DFT results

Q: What does PET-MAD-S 1.6 (machine-learned potential) give for AgCuBi (I4/mmm)?
A: The unit-cell volume is 241.7 Å³, the number of atoms in the cell is 12 and the volume per atom is 20.14 Å³.

Task: estimate the DFT-r2SCAN result for TiV$_2$Si$_3$ (P6$_3$/mmc).
Answer: unit-cell volume 169.4 Å³ and number of atoms in the cell 12

Task: estimate the r²SCAN+rVV10 result for La$_3$Mo$_4$O$_{16}$F (P-1).
Answer: unit-cell volume (Z = 2) 729.6 Å³

Task: estimate the DFT-r2SCAN result for Ca$_2$Ni$_4$IrGe$_3$ (P-4m2).
Answer: unit-cell volume 159.9 Å³ and number of atoms in the cell 10

Q: What does DFT-r2SCAN give for IrIn$_6$ (P4/mmm)?
A: The unit-cell volume is 168.4 Å³ and the number of atoms in the cell is 7.

Q: What does DFT-r2SCAN give for Sc4TiAl (Cmmm)?
A: The unit-cell volume (Z = 2) is 261.8 Å³ and the volume per atom is 21.82 Å³.

Q: What does DFT-r2SCAN give for Sc$_6$O$_5$ (C2/m)?
A: The unit-cell volume (22 atoms) is 266.0 Å³.

Task: estimate the vdW-DF3-opt2 result for BiAsTeSe$_2$ (R3m).
Answer: unit-cell volume (hexagonal axes) 412.2 Å³ and number of formula units Z 3

Q: What does PET-OMat-S (machine-learned potential) give for Hf3Mo2N5 (R-3m)?
A: The unit-cell volume (hexagonal axes, 30 atoms) is 332.4 Å³.

Task: estimate the DFT-r2SCAN result for VRu$_3$Rh$_2$Ir$_2$ (Fmmm).
Answer: unit-cell volume 436.5 Å³ and number of atoms in the cell 32

Q: What does SevenNet-l3i5 (machine-learned potential) give for MgCaZn3Se5 (Imm2)?
A: The unit-cell volume (20 atoms) is 527.9 Å³.

Task: estimate the DFT-PBE result for AgInBr$_2$ (P-3m1).
Answer: unit-cell volume 121.3 Å³, number of formula units Z 1 and volume per atom 30.32 Å³

Q: What does SG4 give for NiSn (P6$_3$/mmc)?
A: The unit-cell volume is 66.95 Å³ and the number of formula units Z is 2.

Task: estimate the DFT-r2SCAN result for Cs3In2F9 (P-3m1).
Answer: unit-cell volume (14 atoms) 276.2 Å³

Q: What does DFT-PBEsol give for Zr$_2$RuGe$_2$ (P4/mbm)?
A: The unit-cell volume (10 atoms) is 170.9 Å³.

Q: What does DFT-r2SCAN give for ScFe$_3$Al$_2$ (C2/m)?
A: The unit-cell volume is 169.0 Å³ and the number of atoms in the cell is 12.

Task: estimate the PET-OMat-S (machine-learned potential) result for ZrWO$_4$ (Pc).
Answer: unit-cell volume (12 atoms) 142.0 Å³ and volume per atom 11.84 Å³

Q: What does optB88-vdW give for rock-salt HfN?
A: The unit-cell volume is 93.17 Å³ and the number of atoms in the cell is 8.

Task: estimate the DFT (LDA) result for Sc$_2$TaNbO$_8$ (P1).
Answer: unit-cell volume 125.0 Å³ and number of formula units Z 1

Task: estimate the DFT-r2SCAN result for W2P (P21/m).
Answer: unit-cell volume 89.10 Å³ and number of formula units Z 2

Q: What does DFT-r2SCAN give for AlTa$_2$O$_6$ (Cmmm)?
A: The unit-cell volume is 385.9 Å³, the number of atoms in the cell is 36 and the volume per atom is 10.72 Å³.

Task: estimate the r²SCAN+U result for cubic perovskite RbVF$_3$.
Answer: unit-cell volume 73.45 Å³, number of formula units Z 1 and volume per atom 14.69 Å³

Q: What does optB86b-vdW give for BiTe$_3$ (R-3m)?
A: The unit-cell volume (hexagonal axes) is 815.8 Å³ and the number of formula units Z is 6.

Task: estimate the r²SCAN+rVV10 result for PbSn$_2$S$_{13}$ (Cm).
Answer: unit-cell volume 792.6 Å³ and number of atoms in the cell 32